DFT results

Crystal  Symmetry  Method  Dimensionless figure of merit at 600 K, optimized over hole concentration, with the phonon thermal conductivity scaled from 300 K
BiTaO4  Pnna  derived from AMSET without the carriers' screening of phonons (r2SCAN's bands fitted to HSE06's, with spin-orbit coupling), and from the phonons' Boltzmann equation (r2SCAN+rVV10)  0.124